First-principles data

1. tetragonal intermetallic Y2AgBi4 (P-4m2, No. 115): r2SCAN+rVV10 energy above the convex hull 95 meV atom⁻¹, cohesive energy 3.71 eV atom⁻¹, total density of states (TDOS) at EF 0.44 per eV per atom, Sommerfeld parameter γ from the bare DOS at EF 7.35 mJ/(mol K²), calculated density 9.37 g/cc, spin-orbit-corrected formation energy per atom -0.551 eV atom⁻¹
2. tetragonal FeTi2Si2 (iron titanium silicide) (P4/mbm, No. 127), (100) plane strained biaxially by +1.5%, remaining dimensions unchanged: PBEsol+DMFT Sommerfeld parameter γ 19.325 mJ/(mol K²)
3. (HfO2)0.726(La2O3)0.274 glass: r2SCAN+rVV10 (remark: a learned potential made the glass) vibrational contribution to the entropy at 300 K 2.79 k_B per atom, ZPE 59.4 meV atom⁻¹
4. MgPd2Au5 (Pbam): r2SCAN energy above the convex hull 0.0 meV atom⁻¹, cohesive energy 3.70 eV atom⁻¹, total density of states (TDOS) at EF 0.22 per eV per atom, Sommerfeld parameter γ from the bare DOS at EF 4.24 mJ/(mol K²), calculated density 15.21 g/cc, spin-orbit-corrected formation energy per atom -0.322 eV atom⁻¹
5. amorphous Al61Si21La18 oxynitride with 40% N: r2SCAN+rVV10 (remark: a learned potential made the glass) vibrational contribution to the entropy at 300 K 1.78 k_B per atom, ZPE 89.0 meV atom⁻¹
6. hexagonal Zr2NbN (zirconium niobium nitride) (P6_3/mmc, No. 194): PBEsol+DMFT (remark: doubtful: differences from other cells or methods may come from unequal k-meshes, smearings or other settings) Sommerfeld parameter γ 8.248 mJ/(mol K²)
7. BaSrCuGeSi2 (Fmmm): r2SCAN energy above the convex hull 19 meV atom⁻¹, cohesive energy 4.03 eV atom⁻¹, total density of states (TDOS) at EF 0.16 per eV per atom, Sommerfeld parameter γ from the bare DOS at EF 2.28 mJ/(mol K²), calculated density 4.73 g/cc
8. monoclinic ordered Ge0.75Si0.25O2 (C2/m, No. 12): r2SCAN wavenumber of the lowest-lying optical phonon at the Brillouin zone centre (negative if imaginary) 180.2 cm⁻¹, αV/3 (300 K) 4.610 ppm/°C, macroscopic Grüneisen parameter at 300 K 1.202, CP(T = 300 K) 48.45 J/(mol K), S(298.15 K) 35.01 J/(mol K)
9. CuGa2 with Ni on 1 of 7 Cu sites: r2SCAN volume change relative to the constituent elements -9.25 %, ΔHf -0.114 eV/atom, ΔE vs. competing phases 0.0041 eV/atom
10. Cr4N (Cmmm): PBEsol+DMFT Sommerfeld parameter γ 20.600 mJ/(mol K²)
11. orthorhombic Ta3NiC (tantalum nickel carbide) (Cmcm, No. 63): r2SCAN energy above the convex hull 58 meV atom⁻¹, cohesive energy 7.71 eV atom⁻¹, total density of states (TDOS) at EF 0.71 per eV per atom, Sommerfeld parameter γ from the bare DOS at EF 8.40 mJ/(mol K²), calculated density 14.6 g/cc, spin-orbit-corrected formation energy per atom -0.485 eV atom⁻¹
12. monoclinic Y4Zr2In3N3 (yttrium zirconium indium nitride) (C2/c, No. 15): r2SCAN energy above the convex hull 77 meV atom⁻¹, cohesive energy 5.34 eV atom⁻¹, total density of states (TDOS) at EF 0.45 per eV per atom, Sommerfeld parameter γ from the bare DOS at EF 12.6 mJ/(mol K²), calculated density 6.46 g/cc
13. ZrO2–HfO2 glass (83 mol% ZrO2, 17 mol% HfO2): r2SCAN+rVV10 (remark: a learned potential made the glass) vibrational contribution to the entropy at 300 K 2.27 k_B per atom, ZPE 68.1 meV atom⁻¹
14. tetragonal Li8N2Se (I4_1md, No. 109): r2SCAN Cv (T = 50 K) 25 J/(mol K), Cv (T = 100 K) 74 J/(mol K), Cv (T = 200 K) 160 J/(mol K), Cv (T = 298 K) 207 J/(mol K), Cv (T = 600 K) 254 J/(mol K), Cv (T = 1000 K) 266 J/(mol K)
15. tetragonal intermetallic MnPt15In4 (P4/mmm, No. 123): r2SCAN energy above the convex hull 4 meV atom⁻¹, cohesive energy 5.35 eV atom⁻¹, total density of states (TDOS) at EF 0.85 per eV per atom, Sommerfeld parameter γ from the bare DOS at EF 40.0 mJ/(mol K²), calculated density 17.93 g/cc, spin-orbit-corrected formation energy per atom -0.412 eV atom⁻¹
16. tetragonal Ba2CuRuO6 (barium copper ruthenium oxide) (I4/mmm, No. 139): r2SCAN energy above the convex hull 51 meV atom⁻¹, cohesive energy 5.00 eV atom⁻¹, total density of states (TDOS) at EF 0.54 per eV per atom, Sommerfeld parameter γ from the bare DOS at EF 12.8 mJ/(mol K²), calculated density 6.77 g/cc
17. tetragonal intermetallic PdNiInBi (P4mm, No. 99): PBEsol+DMFT Sommerfeld parameter γ 5.964 mJ/(mol K²)
18. LaScIr (P4/nmm): r2SCAN energy above the convex hull 8 meV atom⁻¹, cohesive energy 5.79 eV atom⁻¹, total density of states (TDOS) at EF 1.08 per eV per atom, Sommerfeld parameter γ from the bare DOS at EF 7.65 mJ/(mol K²), calculated density 8.73 g/cc, spin-orbit-corrected formation energy per atom -0.763 eV atom⁻¹
19. tetragonal intermetallic LaMg2AuGa (I4mm, No. 107): r2SCAN energy above the convex hull 35 meV atom⁻¹, cohesive energy 3.33 eV atom⁻¹, total density of states (TDOS) at EF 0.61 per eV per atom, Sommerfeld parameter γ from the bare DOS at EF 7.15 mJ/(mol K²), calculated density 6.55 g/cc, spin-orbit-corrected formation energy per atom -0.617 eV atom⁻¹
20. orthorhombic Li5NBr2 (Immm, No. 71): r2SCAN vibrational entropy at 50 K 23.2 J/(mol K), vibrational entropy at 100 K 66.4 J/(mol K), vibrational entropy at 200 K 143.2 J/(mol K), vibrational entropy at 298 K 204.0 J/(mol K), vibrational entropy at 600 K 328.8 J/(mol K), vibrational entropy at 1000 K 427.2 J/(mol K)
21. hexagonal InVSe2 (indium vanadium selenide) (P-6m2, No. 187): r2SCAN energy above the convex hull 180 meV atom⁻¹, cohesive energy 3.72 eV atom⁻¹, total density of states (TDOS) at EF 0.18 per eV per atom, Sommerfeld parameter γ from the bare DOS at EF 1.72 mJ/(mol K²), calculated density 5.95 g/cc
22. orthorhombic Hf2TaTiN2 (hafnium tantalum titanium nitride) (Amm2, No. 38): PBEsol+DMFT Sommerfeld parameter γ 5.598 mJ/(mol K²)
23. tetragonal intermetallic Ni5Cu (P4/mmm, No. 123): PBEsol+DMFT Sommerfeld parameter γ 113.28 mJ/(mol K²)
24. tetragonal intermetallic Co2AlSn (P4/mmm, No. 123), P4/mmm ordering, 33% unlike pairs: PBEsol+DMFT Sommerfeld parameter γ 24.008 mJ/(mol K²)